Pu<sub>3</sub>NaS<sub>4</sub> (No. 65)
functional: DFT (r2SCAN)
unit cell volume (16 atoms): 371.2 Å³
volume per atom: 23.20 Å³

TiHfPb<sub>2</sub>O<sub>6</sub> (No. 123)
functional: BLYP
volume of the conventional unit cell: 139.7 Å³
number of formula units Z: 1

CdPb<sub>2</sub>STe<sub>2</sub> (No. 164)
functional: PET-OMAD-S (machine-learned potential)
conventional cell volume (6 atoms): 171.3 Å³

ZrRu<sub>2</sub>N (No. 65)
functional: DFT (PBEsol)
unit cell volume (8 atoms): 109.5 Å³
volume per atom: 13.68 Å³

TaBiBa<sub>2</sub>O<sub>6</sub> (No. 87)
functional: DFT (PBE)
cell volume V: 324.7 Å³
number of formula units Z: 2

Zn<sub>5</sub>Pt<sub>5</sub>La<sub>2</sub> (No. 47)
functional: DFT (r2SCAN)
conventional cell volume (Z = 1): 217.9 Å³

ZrNH (F-43m)
functional: DFT (r2SCAN)
conventional cell volume (12 atoms): 125.6 Å³

SiC (P-6m2)
functional: r2SCAN+D3(BJ)
cell volume (Z = 1): 17.72 Å³
volume per atom: 8.860 Å³